Be₃Hg₂Se₃Te₂ (Cm, no. 8)
functional: r2SCAN
unit-cell volume: 471.4 Å³
number of formula units Z: 2

Cu₂₃O₁₂ (P222, no. 16)
functional: r2SCAN
unit-cell volume: 437.8 Å³
number of atoms in the cell: 35